First-principles data

- Ti₃SnN (Cmcm): MACE-MPA-0 (machine-learned potential) unit cell volume (20 atoms) 300.9 Å³
- Nb3Cu2 (I4/mmm): SevenNet-l3i5 (machine-learned potential) unit cell volume 159.6 Å³, number of atoms in the cell 10, volume per atom 15.96 Å³
- ZnTe (P63mc): MACE-MPA-0+D3(BJ) (machine-learned potential) unit cell volume (8 atoms) 229.3 Å³, volume per atom 28.66 Å³
- Ta₃Se₄ (C2/m): MACE-MPA-0 (machine-learned potential) unit cell volume (Z = 2) 278.3 Å³
- Ca₂ZnP₂ (Cmc2₁): r²SCAN unit cell volume 438.8 Å³, number of formula units Z 4
- HfSiC₂ (P3m1): PET-OMAD-S (machine-learned potential) unit cell volume 156.0 Å³, number of atoms in the cell 12, volume per atom 13.00 Å³
- cesium trifluorostannate (Pnma): r²SCAN unit cell volume (Z = 4) 447.4 Å³, volume per atom 22.37 Å³
- Pb₂CoHgO₄ (P4/mmm): PBEsol unit cell volume 129.4 Å³, number of formula units Z 1, volume per atom 16.18 Å³